compound, space group, functional, result
Co3Ni5B4, "Amm2, #38", MACE-MPA-0 (machine-learned potential), unit cell volume 210.3 Å³; number of atoms in the cell 24; volume per atom 8.761 Å³
beta-trigermanium tetranitride, -, r2SCAN, unit-cell volume (14 atoms) 173.1 Å³
Ga2Al2SbAs3, "Amm2, #38", PBEsol, unit cell volume 387.8 Å³; number of atoms in the cell 16; volume per atom 24.23 Å³
wurtzite-kesterite copper zinc silicon selenide, -, HSE06, unit-cell volume (Z = 2) 345.1 Å³; volume per atom 21.57 Å³